{"compound": "RbTlPuF6", "space_group": "P-31c", "method": "r2SCAN+U", "cell volume V (18 atoms) [Å³]": 374.6}
{"compound": "CsRb2TlSe2", "space_group": "No. 31", "method": "r2SCAN+rVV10", "unit cell volume (Z = 2) [Å³]": 438.4, "volume per atom [Å³]": 36.53}
{"compound": "delta′-NbN", "space_group": "P63/mmc", "method": "r2SCAN+rVV10", "remark": "doubtful: the pseudopotential, basis or grid may have caused an error", "cell volume [Å³]": 44.11, "number of atoms in the cell": 4, "volume per atom [Å³]": 11.03}
{"compound": "Fe7Co", "space_group": "No. 47", "method": "MACE-MPA-0 (machine-learned potential)", "unit-cell volume [Å³]": 94.67, "number of atoms in the cell": 8}